Calculated properties

Calculations on wurtzite-derived MoZn3N4 (temp. 300 K) with r2SCAN meta-GGA yield a median mean free path (MFP) of heat-conducting phonons of 220 nm, a median vg of heat-carrying phonons of 3.0 km/s and a median phonon lifetime (heat-carrying modes) of 55 ps.
Calculations on UHgTl2Br8 in No. 10 with HSE06 hybrid DFT yield a computed minimum direct energy gap of 2.77 eV.
With PBE+U, we obtain for pyrite-type cobalt diselenide a spin magnetic moment of Co of 1.32 μB.
With r2SCAN meta-GGA, we obtain for HfSrGe2O7 in No. 5 (remark: without LO-TO splitting) a highest optical phonon frequency at Γ of 878 cm⁻¹.